SCAN gives Nb₆CoPt [Pm-3] (remark: another spin order may be lower) a total magnetic moment of 0.87 μB per formula unit.
r²SCAN+rVV10 gives half-Heusler TiPtSb a magnetic moment per formula unit of 1.00 μB.